Pb3CdSSe3 (space group Imm2)
functional: r²SCAN+rVV10
hole mass (harmonic mean over directions): 0.234 m_e

cadmium mercury zinc telluride CdHgZn2Te4 (space group Cm)
functional: r2SCAN meta-GGA
remark: without LO-TO splitting
highest zone-center phonon frequency: 175 cm⁻¹

spodiosite-type AsCa2ClO4, evaluated at temperature T = 300 K
functional: r2SCAN meta-GGA
lattice thermal conductivity (a): 1.8 W/(m K)
lattice thermal conductivity (b): 3.2 W/(m K)
lattice thermal conductivity (c): 1.9 W/(m K)

Zr5NiSb3 (space group P63/mcm)
functional: r2SCAN meta-GGA
mean linear thermal expansion at 300 K: 9.9 ppm/K
mean linear thermal expansion from 300 to 1000 K: 10.4 ppm/K
fully quasi harmonic thermal expansion at 300 K: 10.5 ppm/K
electrons part of thermal expansion: 0.1 ppm/K
mean Gruneisen parameter at 300 K: 1.86
thermal pressure at 300 K: 3.6 MPa/K

LaSb2O4I (space group P4/mmm)
functional: r²SCANh
computed band gap: 1.31 eV

In3PbBi intermetallic (space group P2_1/m)
functional: DFT (PBEsol)
lowest optical phonon at the zone centre (negative if imaginary): 17.78 cm⁻¹

Ca2Ir2In3Ga intermetallic (space group Cm)
functional: r2SCAN meta-GGA
volume: 21.6 Å³ per atom

zinc thiogallate (space group P-42m), V_Zn
functional: r²SCAN with HSE06 band edges
remark: further charges may be stable
transition level above valence band (+2/0): 0.79 eV
transition level below conduction band (+2/0): 2.38 eV
transition level above valence band (-1/-2): 1.68 eV
transition level below conduction band (-1/-2): 1.50 eV